Ca2Cu3Ga (R-3m); hybrid DFT (HSE06); density of states within about 0.2 eV of the Fermi energy: 0.492 states/eV per atom
Ag2V2O7 (Fdd2); hybrid DFT (HSE06); maximum magnitude of the atomic-sphere moment μ(Ag): 0.51 μB
MnO6TeTl (#149); DFT (r2SCAN); imaginary part of the interband dielectric function at 3 eV: 4.4; imaginary part of the interband dielectric function at 5 eV: 3.8
BeCu2SiTe4 (#121), hole carriers; r2SCAN + SOC (remark: The undoped crystal's own electrons and holes change the coefficient by 10 μV/K or more up to 10¹⁸ per cm³ at 300 K, up to 10¹⁹ at 600 K and up to 10²⁰ at 900 K, and the second set's often at heavier doping and lower temperature too. Those values, of which some even have their sign reversed, hang on the gap, and on giving electrons and holes the same relaxation time. r2SCAN usually makes a gap too narrow. HSE06 gives these bands a gap of 0.64 eV); maximum S²σ/τ at 300 K for abs(S) ≥ 100 μV/K: 4.7 ×10¹⁰ W/(m K² s); maximum S²σ/τ at 600 K for abs(S) ≥ 100 μV/K: 19 ×10¹⁰ W/(m K² s)
GaSc3Zn2 (#164); DFT (r2SCAN); principal EFG component V_zz at the Zn site: 0.32 ×10²¹ V/m²; asymmetry parameter of the electric field gradient at Zn: 0.00; Zn NQCC (absolute value): 0.935 MHz; highest-frequency Zn NQR line: 0.280 MHz; principal EFG component V_zz at the Ga site: 0.06 ×10²¹ V/m²; asymmetry parameter of the electric field gradient at Ga: 0.00
Sr2GaBi4 (I4/mmm); r2SCAN+rVV10; Ga 4s orbital occupancy per atom: 1.8; centre of gravity of the occupied Ga 4s states with respect to the Fermi energy: -5.41 eV; Ga 4p orbital occupancy per atom: 1.8; Bi 6s orbital occupancy per atom: 1.8; centre of gravity of the occupied Bi 6s states with respect to the Fermi energy: -10.73 eV; Bi 6p orbital occupancy per atom: 3.6
Ba2CaS3 (#164); SevenNet-0 (machine-learned potential); arithmetic mean of the Voigt and Reuss shear moduli: 22.63 GPa; aggregate Young's modulus Y (VRH): 58.07 GPa; elastic tensor component C11: 76.18 GPa; elastic tensor component C12: 31.08 GPa; elastic tensor component C13: 33.53 GPa; elastic tensor component C33: 56.35 GPa
BCo6Ni2 (#123); DFT (r2SCAN); shear modulus G: 59 GPa; E: 160 GPa
AgAsIn2S2 (#119), O_As, in the growth limit that most favours this defect; r2SCAN+rVV10 with HSE06 band edges (remark: further charges may be stable); formation energy E_f of the defect with charge +1 for a Fermi level at the top of the valence band: 0.90 eV; formation energy E_f of the defect with charge 0 for a Fermi level at the top of the valence band: 1.64 eV; formation energy E_f of the defect with charge -1 for a Fermi level at the top of the valence band: 2.33 eV
alpha-quartz GeO2 (#152), N_O–Y_Ge center; hybrid DFT (HSE06) (remark: N_O–Y_Ge can rearrange into a lower defect; the host may rearrange around N_O–Y_Ge(+1)); (+/0) defect level above the top of the valence band: 3.02 eV; (+/0) defect level below the bottom of the conduction band: 2.45 eV
transjordanite (Ni2P); DFT (r2SCAN); density ρ: 7.54 g/cc; energy above the convex hull of competing phases: 33 meV per atom; cohesive energy E_c: 4.72 eV per atom; density of states at the Fermi level: 0.64 per eV per atom; vs observed: density = 7.33 g/cm³ (300 K)
Pb3Se4Sn (#123); hybrid DFT (HSE06); computed VBM–CBM gap: 0.21 eV
PdSn3Y4 (#25); DFT (r2SCAN); mean ε2 over 800–2500 nm (interband only, no Drude term): 30
BaCuZn3 (#107); DFT-PBEsol; lowest q = 0 optical phonon frequency ν_opt (minus sign if imaginary): 69.57 1/cm
double perovskite Ca3O6Te, excess electron self-trapped as a small polaron; DFT (r2SCAN); E_ST: 1.00 eV; trap level below the conduction band edge: 2.60 eV; lattice deformation energy: 1.60 eV; hopping barrier: 0.58 eV
IrZr (#63); DFT (r2SCAN); abs. cross section per particle volume (small sphere in water, 400–700 nm): 12 μm²/μm³; abs. cross section per particle volume (small sphere in water, 700–1350 nm): 4.8 μm²/μm³